| formula | symmetry | functional | band center of the strongest IR absorption [cm^-1] | integrated molar absorption coefficient of the strongest IR band [km/mol] | total IR intensity [km/mol] | maximum polar LO phonon wavenumber [cm^-1] | experiment |
|---|---|---|---|---|---|---|---|
| tetragonal MgTe | P42/mnm | r2SCAN+rVV10 and r2SCAN | 229 | 303 | 526 | 308 | MgTe (phase not stated): zone-centre LO phonon = 292 cm⁻¹ (300 K, Raman spectroscopy) |